Simulation summary

## MoIrGeSi [Cmmm]
SevenNet-l3i5 (machine-learned potential) results
cell volume V (Z = 4): 231.7 Å³

## trigonal WSi$_3$C$_4$ [P3m1, #156]
PET-OMAD-S (machine-learned potential) results
cell volume V: 87.45 Å³
number of atoms in the cell: 8
volume per atom: 10.93 Å³

## monoclinic ScAuGa [C2/m, #12]
PET-OMAD-S (machine-learned potential) results
cell volume V: 214.7 Å³
number of formula units Z: 4

## YCoP2 [I-4m2]
optB88-vdW results
cell volume V (Z = 2): 133.4 Å³

## ScWRu2 [Fm-3m]
PBEsol results
cell volume V: 241.0 Å³
number of formula units Z: 4
volume per atom: 15.06 Å³

## KBiHf2O6 [Amm2]
revPBE results
cell volume V (20 atoms): 293.7 Å³
volume per atom: 14.68 Å³

## orthorhombic PtPdSi$_2$ [Pmc2$_1$, #26]
LDA results
cell volume V (8 atoms): 116.4 Å³

## tetragonal zircon BiVO$_4$
PBEsol results
cell volume V (Z = 4): 341.8 Å³
volume per atom: 14.24 Å³

## cubic Ni$_7$Pt [Fm$\bar{3}$m, #225]
MACE-MPA-0 (machine-learned potential) results
cell volume V (Z = 4): 371.9 Å³

## trigonal CV$_2$ [P$\bar{3}$m1, #164]
AM05 results
cell volume V: 31.82 Å³
number of atoms in the cell: 3

## tetragonal ordered Ba$_{0.5}$Sr$_{1.5}$Zn [P4mm, #99]
r2SCAN results
cell volume V: 233.2 Å³
number of atoms in the cell: 6

## Cs2PdBr4 [I4/mmm]
r²SCAN+rVV10 results
cell volume V (Z = 2): 570.5 Å³

## hexagonal FrNpSe$_2$ [P6$_3$/mmc, #194]
r²SCAN+rVV10 results
cell volume V: 277.9 Å³
number of formula units Z: 2

## tetragonal Ca$_2$CeWS$_6$ [P4/mmm, #123]
PBEsol results
cell volume V: 243.0 Å³
number of formula units Z: 1

## HfZrCo2As2 [P-4m2]
PBEsol+U results
cell volume V (6 atoms): 93.59 Å³
volume per atom: 15.60 Å³

## orthorhombic Mg$_2$SiO$_4$ [Cmc2$_1$, #36]
rigid-ion Morse (force field) results
cell volume V: 255.4 Å³
number of atoms in the cell: 28

## monoclinic YBiO$_4$ [P2/c, #13]
PBEsol results
cell volume V: 156.0 Å³
number of atoms in the cell: 12

## tetragonal HfV$_2$ [I4$_1$/amd, #141]
r2SCAN results
cell volume V: 201.1 Å³
number of formula units Z: 4

## In2GeSiO7 [Cm]
PBEsol results
cell volume V (Z = 2): 274.5 Å³

## CeCu6Si2 [P4/mmm, No. 123]
r2SCAN results
cell volume V: 128.2 Å³
number of atoms in the cell: 9

## cubic Cs$_2$PtI$_6$ [Fm$\bar{3}$m, #225]
MS0 results
cell volume V (Z = 4): 1592 Å³

## orthorhombic Si$_3$C$_2$Ge [Imm2, #44]
PET-OMat-S (machine-learned potential) results
cell volume V: 160.2 Å³
number of formula units Z: 2
volume per atom: 13.35 Å³

## A15 V$_3$Ir
LDA results
cell volume V: 103.6 Å³
number of atoms in the cell: 8

## hexagonal Zr$_3$Ti$_3$Sn$_2$Ge [P$\bar{6}$2m, #189]
PBEsol results
cell volume V (Z = 1): 174.7 Å³

## rhombohedral CaBi$_2$Te$_4$ [R$\bar{3}$m, #166]
r²SCAN+rVV10 results
cell volume V (hexagonal axes): 723.2 Å³
number of formula units Z: 3
volume per atom: 34.44 Å³

## Al3NAs2 [Imm2]
revPBE results
cell volume V (Z = 2): 224.1 Å³

## ScHf4 [I4/m]
rev-vdW-DF2 results
cell volume V: 219.8 Å³
number of formula units Z: 2
volume per atom: 21.98 Å³

## cubic ordered Cd$_{0.75}$Zn$_{0.25}$S [P$\bar{4}$3m, #215]
PBEsol results
cell volume V (8 atoms): 186.3 Å³
volume per atom: 23.29 Å³

## InAlO3 [R3m]
TPSS results
cell volume V (hexagonal axes, 15 atoms): 156.6 Å³

## tetragonal SrAl$_4$ [I4/mmm, #139]
PBE results
cell volume V: 224.5 Å³
number of atoms in the cell: 10

## CsRbCaFI3 [Imm2]
r2SCAN results
cell volume V: 560.5 Å³
number of atoms in the cell: 14
volume per atom: 40.03 Å³

## Ta2TiSi2C5 [P3m1]
r2SCAN results
cell volume V: 123.7 Å³
number of atoms in the cell: 10